Computed values

## YCuTe2 [P3m1]
r²SCAN+rVV10 results
net magnetic moment μ: 0.0 μB/atom

## infinite-layer SrCuO2 [P4/mmm]
DFT (r2SCAN) results
max. atomic moment: 0.46 μB
μ0M: 0.00 T
absolute spin polarisation at the Fermi level: 0.0 %
FM stabilisation energy against the most favourable competing order: -29 meV per magnetic atom

## Nb9Se [C2/m]
r²SCAN+rVV10 results
theoretical density: 8.52 g cm⁻³
decomposition energy ΔEd (compound minus competing phases): 58 meV per atom
atomization energy per atom: 6.50 eV atom⁻¹
D(EF): 1.00 per eV per atom

## CaICl [Pmn21]
r²SCAN+rVV10 results
pressure dependence of the mean index of refraction d⟨n⟩/dP: 22.23 10⁻³ per GPa
highest photoelastic stress coefficient: 14.8 per TPa
maximum acousto-optical figure of merit n⁶p²/(ρv³) for longitudinal sound waves: 20.3 10⁻¹⁵ s³/kg

## Li3SrAlTe4 [P-43m]
r²SCAN with independent particles and HSE06's gap, at long wavelengths results
IPA birefringence Δn(0) in the static limit: 0.000
independent-particle refractive index in the long-wavelength limit: 2.19

## U5ON4 [P-1]
DFT (r2SCAN) results
theoretical density: 14.25 g cm⁻³
decomposition energy ΔEd (compound minus competing phases): 18 meV per atom
atomization energy per atom: 6.68 eV atom⁻¹
D(EF): 0.63 per eV per atom

## Sc2YN3 [I4/mmm]
PET-OMAD-S (machine-learned potential) results
bulk modulus: 182 GPa

## NaMo2O4 [P-1]
r²SCAN+rVV10 results
bulk modulus: 100 GPa

## NaLiB2O4 [P21/c], compare: mixture
PBEsol against the same mixture results
E(compound) − E(competing-phase mixture) in PBEsol: 46 meV per atom

## LiTiNiIn [F-43m]
DFT (r2SCAN) results
ε(0): 35

## orthorhombic Sb2Se3 [Pnma], 2D slab, 1 layer
SevenNet-0+D3(BJ) (machine-learned potential) results
cleavage energy Ecl: 0.5 J/m²

## rutile GeO2(001) slab, 4.4 Å film
HSE06@PBE results
valence band maximum below the vacuum level: 8.3 eV

## La2Rh2Au [Cmmm]
DFT (r2SCAN) results
theoretical density: 9.74 g cm⁻³
atomization energy per atom: 5.23 eV atom⁻¹
D(EF): 0.545 per eV per atom

## Rb2HgSe [Fm-3m]
r²SCAN+rVV10 results
calculated bandgap energy: 2.3 eV

## half-Heusler UNiSn
DFT (r2SCAN) results
theoretical density: 10.50 g cm⁻³
atomization energy per atom: 4.83 eV atom⁻¹
D(EF): 0.17 per eV per atom

## HfCoGe [Pnma]
PBEsol+DMFT at 600 K with a fixed double counting results
magnetic-ion PDOS normalized to the total DOS at the poorer DMFT gap edge (0 when the gap is absent or determined by a wide band): 0.0 %
site-averaged persistent magnetic moment μ_Co in DMFT: 0.3 μB